At the HSE level, nitrogen on the sulfur site (N$_\text{S}$) in AgInSeS in Cc shows a (0/-) CTL above the VBM of 0.43 eV and a (0/-) CTL below the CBM of 0.79 eV.
At the HSE level, Ca on Zr's site next to F on O's site in monoclinic ZrO2 in P21/c (remark: the host may rearrange around Ca_Zr–F_O(+1)) shows a (+/-) CTL above the VBM of 1.12 eV and a (+/-) CTL below the CBM of 4.09 eV.